Calculated properties

| formula | symmetry | system | method | remark | result |
|---|---|---|---|---|---|
| tetragonal Ag$_{2}$CdGeTe$_{4}$ | I$\bar{4}$ | conduction electrons | HSE06 + SOC | - | thermopower S with 1e+18 carriers/cm³ at 300 K -193 uV/K; thermopower S with 1e+19 carriers/cm³ at 300 K -104 uV/K; thermopower S with 1e+20 carriers/cm³ at 300 K -68 uV/K |
| monoclinic HoWO$_{4}$Cl | C2/m | positive charge carriers (holes) | HSE06 | - | thermopower S with 1e+18 carriers/cm³ at 300 K 716 uV/K; thermopower S with 1e+19 carriers/cm³ at 300 K 518 uV/K; thermopower S with 1e+20 carriers/cm³ at 300 K 318 uV/K; thermopower S with 1e+21 carriers/cm³ at 300 K 108 uV/K |
| tetragonal GaAs | P4$_{2}$/mnm | positive charge carriers (holes) | HSE06 + SOC | - | thermopower S with 1e+18 carriers/cm³ at 300 K 398 uV/K; thermopower S with 1e+19 carriers/cm³ at 300 K 221 uV/K; thermopower S with 1e+20 carriers/cm³ at 300 K 99 uV/K; thermopower S with 1e+21 carriers/cm³ at 300 K 33 uV/K |
| half-Heusler ErPdSb | - | conduction electrons | r²SCAN + SOC | The undoped crystal's own electrons and holes change the coefficient by 10 μV/K or more up to 10¹⁸ per cm³ at 300 K, up to 10²⁰ at 600 K and up to 10²⁰ at 900 K, and the second set's often at heavier doping and lower temperature too. Those values, of which some even have their sign reversed, hang on the gap, and on giving electrons and holes the same relaxation time. In the DFT code and without spin-orbit coupling, HSE06 gives these bands a gap of 0.43 eV | thermopower S with 1e+18 carriers/cm³ at 300 K -330 uV/K; thermopower S with 1e+19 carriers/cm³ at 300 K -391 uV/K; thermopower S with 1e+20 carriers/cm³ at 300 K -201 uV/K; thermopower S with 1e+21 carriers/cm³ at 300 K -52 uV/K |
| orthorhombic SnS | Cmcm | positive charge carriers (holes) | r²SCAN + SOC | The undoped crystal's own electrons and holes change the coefficient by 10 μV/K or more up to 10¹⁹ per cm³ at 900 K, and the second set's often at heavier doping and lower temperature too. Those values hang on the gap, and on giving electrons and holes the same relaxation time. r2SCAN usually makes a gap too narrow. HSE06 gives these bands a gap of 1.31 eV | thermopower S with 1e+18 carriers/cm³ at 300 K 602 uV/K; thermopower S with 1e+19 carriers/cm³ at 300 K 403 uV/K; thermopower S with 1e+20 carriers/cm³ at 300 K 207 uV/K; thermopower S with 1e+21 carriers/cm³ at 300 K 49 uV/K |
| monoclinic Ca$_{3}$Ga$_{2}$P$_{4}$ | C2/c | positive charge carriers (holes) | r²SCAN + SOC | - | thermopower S with 1e+18 carriers/cm³ at 300 K 372 uV/K; thermopower S with 1e+19 carriers/cm³ at 300 K 186 uV/K; thermopower S with 1e+20 carriers/cm³ at 300 K 61 uV/K |
| SrZn(CN2)2 | Cmcm | holes | r²SCAN + SOC | - | thermopower S with 1e+18 carriers/cm³ at 300 K 605 uV/K; thermopower S with 1e+19 carriers/cm³ at 300 K 407 uV/K; thermopower S with 1e+20 carriers/cm³ at 300 K 215 uV/K; thermopower S with 1e+21 carriers/cm³ at 300 K 71 uV/K |
| K2ZnF4 | I4/mmm | holes | r²SCAN + SOC | - | thermopower S with 1e+18 carriers/cm³ at 300 K 593 uV/K; thermopower S with 1e+19 carriers/cm³ at 300 K 395 uV/K; thermopower S with 1e+20 carriers/cm³ at 300 K 197 uV/K; thermopower S with 1e+21 carriers/cm³ at 300 K 57 uV/K |
| Mg3CdO4 | Pmn21 | holes | HSE06 + SOC | - | thermopower S with 1e+18 carriers/cm³ at 300 K 725 uV/K; thermopower S with 1e+19 carriers/cm³ at 300 K 527 uV/K; thermopower S with 1e+20 carriers/cm³ at 300 K 330 uV/K; thermopower S with 1e+21 carriers/cm³ at 300 K 146 uV/K |
| KDyS2 | R-3m | electrons | r²SCAN + SOC | - | thermopower S with 1e+18 carriers/cm³ at 300 K -535 uV/K; thermopower S with 1e+19 carriers/cm³ at 300 K -338 uV/K; thermopower S with 1e+20 carriers/cm³ at 300 K -156 uV/K; thermopower S with 1e+21 carriers/cm³ at 300 K -43 uV/K |
| monoclinic KAsOF$_{4}$ | P2$_{1}$/c | positive charge carriers (holes) | HSE06 + SOC | The holes are so heavy that they may hop rather than move in bands, which the calculation assumes | thermopower S with 1e+18 carriers/cm³ at 300 K 762 uV/K; thermopower S with 1e+19 carriers/cm³ at 300 K 563 uV/K; thermopower S with 1e+20 carriers/cm³ at 300 K 365 uV/K; thermopower S with 1e+21 carriers/cm³ at 300 K 166 uV/K |
| orthorhombic Ga$_{2}$SnO$_{4}$ | Ama2 | positive charge carriers (holes) | r²SCAN + SOC | - | thermopower S with 1e+18 carriers/cm³ at 300 K 731 uV/K; thermopower S with 1e+19 carriers/cm³ at 300 K 533 uV/K; thermopower S with 1e+20 carriers/cm³ at 300 K 335 uV/K; thermopower S with 1e+21 carriers/cm³ at 300 K 142 uV/K |
| monoclinic Y$_{4}$C$_{7}$ | P2$_{1}$/c | positive charge carriers (holes) | HSE06 + SOC | - | thermopower S with 1e+18 carriers/cm³ at 300 K 424 uV/K; thermopower S with 1e+19 carriers/cm³ at 300 K 232 uV/K; thermopower S with 1e+20 carriers/cm³ at 300 K 78 uV/K; thermopower S with 1e+21 carriers/cm³ at 300 K 32 uV/K |
| monoclinic Bi$_{2}$Si$_{2}$O$_{7}$ | C2/m | conduction electrons | r²SCAN + SOC | - | thermopower S with 1e+18 carriers/cm³ at 300 K -472 uV/K; thermopower S with 1e+19 carriers/cm³ at 300 K -277 uV/K; thermopower S with 1e+20 carriers/cm³ at 300 K -109 uV/K; thermopower S with 1e+21 carriers/cm³ at 300 K -28 uV/K |
| tetragonal Ca(AsF$_{6}$)$_{2}$ | P$\bar{4}$m2 | positive charge carriers (holes) | HSE06 + SOC | The holes are so heavy that they may hop rather than move in bands, which the calculation assumes | thermopower S with 1e+18 carriers/cm³ at 300 K 775 uV/K; thermopower S with 1e+19 carriers/cm³ at 300 K 577 uV/K; thermopower S with 1e+20 carriers/cm³ at 300 K 379 uV/K; thermopower S with 1e+21 carriers/cm³ at 300 K 187 uV/K |
| HfSnO3 | R-3 | holes | r²SCAN + SOC | - | thermopower S with 1e+18 carriers/cm³ at 300 K 420 uV/K; thermopower S with 1e+19 carriers/cm³ at 300 K 228 uV/K; thermopower S with 1e+20 carriers/cm³ at 300 K 78 uV/K |
| orthorhombic Al$_{2}$HfO$_{5}$ | Cmcm | conduction electrons | HSE06 + SOC | - | thermopower S with 1e+18 carriers/cm³ at 300 K -390 uV/K; thermopower S with 1e+19 carriers/cm³ at 300 K -203 uV/K; thermopower S with 1e+20 carriers/cm³ at 300 K -100 uV/K; thermopower S with 1e+21 carriers/cm³ at 300 K -55 uV/K |
| B-type Sc$_{2}$O$_{3}$ | - | positive charge carriers (holes) | HSE06 + SOC | - | thermopower S with 1e+18 carriers/cm³ at 300 K 593 uV/K; thermopower S with 1e+19 carriers/cm³ at 300 K 396 uV/K; thermopower S with 1e+20 carriers/cm³ at 300 K 214 uV/K; thermopower S with 1e+21 carriers/cm³ at 300 K 94 uV/K |
| α-Ca(BH4)2 | Fddd | electrons | HSE06 + SOC | - | thermopower S with 1e+18 carriers/cm³ at 300 K -441 uV/K; thermopower S with 1e+19 carriers/cm³ at 300 K -248 uV/K; thermopower S with 1e+20 carriers/cm³ at 300 K -89 uV/K; thermopower S with 1e+21 carriers/cm³ at 300 K -18 uV/K |
| orthorhombic ordered Rb$_{0.5}$Li$_{0.5}$NH$_{2}$ | Pnma | positive charge carriers (holes) | r²SCAN + SOC | - | thermopower S with 1e+18 carriers/cm³ at 300 K 673 uV/K; thermopower S with 1e+19 carriers/cm³ at 300 K 475 uV/K; thermopower S with 1e+20 carriers/cm³ at 300 K 279 uV/K; thermopower S with 1e+21 carriers/cm³ at 300 K 96 uV/K |
| tetragonal ordered In$_{0.75}$Al$_{0.25}$Sb | I$\bar{4}$2m | positive charge carriers (holes) | HSE06 + SOC | - | thermopower S with 1e+18 carriers/cm³ at 300 K 405 uV/K; thermopower S with 1e+19 carriers/cm³ at 300 K 218 uV/K; thermopower S with 1e+20 carriers/cm³ at 300 K 76 uV/K |
| CsCl-type LiAg | Pm$\bar{3}$m | conduction electrons | r²SCAN + SOC | The undoped crystal's own electrons and holes change the coefficient by 10 μV/K or more up to 10²¹ per cm³ at 300 K, up to 10²¹ at 600 K and up to 10²¹ at 900 K, and the second set's often at heavier doping and lower temperature too. Those values hang on the overlap, and on giving electrons and holes the same relaxation time. r2SCAN can close a real gap. HSE06 gives these bands no gap | thermopower S with 1e+18 carriers/cm³ at 300 K -3 uV/K; thermopower S with 1e+19 carriers/cm³ at 300 K -3 uV/K; thermopower S with 1e+20 carriers/cm³ at 300 K -3 uV/K; thermopower S with 1e+21 carriers/cm³ at 300 K -3 uV/K |
| orthorhombic Ba$_{2}$MgAsP | Cmc2$_{1}$ | positive charge carriers (holes) | HSE06 + SOC | - | thermopower S with 1e+18 carriers/cm³ at 300 K 450 uV/K; thermopower S with 1e+19 carriers/cm³ at 300 K 258 uV/K; thermopower S with 1e+20 carriers/cm³ at 300 K 109 uV/K; thermopower S with 1e+21 carriers/cm³ at 300 K 31 uV/K |
| hexagonal ordered Sr$_{0.5}$Ca$_{0.5}$As | P$\bar{6}$2m | positive charge carriers (holes) | r²SCAN + SOC | The undoped crystal's own electrons and holes change the coefficient by 10 μV/K or more up to 10¹⁸ per cm³ at 300 K, up to 10¹⁹ at 600 K and up to 10²⁰ at 900 K, and the second set's often at heavier doping and lower temperature too. Those values, of which some even have their sign reversed, hang on the gap, and on giving electrons and holes the same relaxation time. r2SCAN usually makes a gap too narrow. HSE06 gives these bands a gap of 0.57 eV | thermopower S with 1e+18 carriers/cm³ at 300 K 358 uV/K; thermopower S with 1e+19 carriers/cm³ at 300 K 224 uV/K; thermopower S with 1e+20 carriers/cm³ at 300 K 83 uV/K; thermopower S with 1e+21 carriers/cm³ at 300 K 31 uV/K |